TaCr2C2N (Amm2) / MACE-MPA-0 (machine-learned potential) / volume of the unit cell: 110.9 Å³ / number of formula units Z: 2
YAlO3 (Pmc21) / r2SCAN / volume of the unit cell: 101.1 Å³ / number of atoms in the cell: 10 / volume per atom: 10.11 Å³
InGaAsBi (I2_12_12_1, no. 24) / r2SCAN / volume of the unit cell: 480.7 Å³ / number of atoms in the cell: 16 / volume per atom: 30.04 Å³
ordered InP0.2As0.4Sb0.4 (R3m, no. 160) / SevenNet-0 (machine-learned potential) / volume of the unit cell (hexagonal axes, 30 atoms): 948.4 Å³